{"compound": "magnesium metagermanate (11-1)/tellurium dioxide (110) interface", "method": "r2SCAN+rVV10 with HSE06 band edges", "barrier height for holes going from the film to the substrate [eV]": -0.63, "barrier height for electrons going from the substrate to the film [eV]": -0.16}
{"compound": "InNb3O24P6", "space_group": "R3", "method": "r²SCAN", "hole Fröhlich parameter αh": 10.3, "average longitudinal optical (LO) phonon energy [meV]": 87}
{"compound": "Cl3K2Tl", "space_group": "Immm", "system": "biaxially strained by +1% in the (100) plane", "method": "SevenNet-0 (machine-learned potential)", "lowest zone-center optical phonon frequency (negative if imaginary) [cm-1]": 35.03}
{"compound": "Cu2La2Mg(110)", "space_group": "P4/mbm", "system": "Cu termination above La2Cu2", "method": "r²SCAN", "work function φ [eV]": 3.75}